According to r²SCAN + spin-orbit coupling, C18H34MgN4O14 (P-1, #2) has a valence-band spin splitting of 0.00 meV, a spin-splitting parameter α of the valence band of 0.00 eV Å, a CB spin splitting of 0.00 meV and a spin-splitting parameter α of the conduction band of 0.00 eV Å. According to r²SCAN+D3(BJ), MoBr6 (P-31m, #162) (at 1.5 GPa) has a theoretical VBM–CBM gap of 0.26 eV. At the DFT (r2SCAN) level, VWFe (P4/nmm, #129) shows a nearest-neighbour bond length d(V–Fe) of 2.56 Å and a nearest-neighbour bond length d(V–W) of 2.66 Å. At the DFT (r2SCAN) level, SrSnSiO5 (C2/c, #15) shows a CBM effective mass of 0.44 mₑ. At the hybrid DFT (HSE06) level, Ba3Ga2O6 (I4/mmm, #139) shows a theoretical direct gap Eg^dir of 2.94 eV and a theoretical SOC-corrected band gap of 2.42 eV. At the hybrid DFT (HSE06) level, Tl2TiTeO6 (R3, #146) shows a theoretical band gap energy Eg of the free-standing monolayer of 3.33 eV. At the r²SCAN with HSE06 band edges level, the barium–AlGaN2(000-1) interface (remark: this method failed its lab check) shows a ΦBn of 2.35 eV and a ΦBp of 1.84 eV. At the DFT (r2SCAN) level, CoPt5Cu4 (P4/mmm, #123) shows a Drude plasma frequency of 6.31 eV, an rms electron group velocity at EF of 5.73 ×10⁵ m/s, a ρλ of 8.06 ×10⁻¹⁶ Ω m², a lowest free-carrier plasma energy of 4.93 eV, a maximum plasma energy ħω_p of 6.90 eV and a ρ × λ (best axis) of 6.48 ×10⁻¹⁶ Ω m².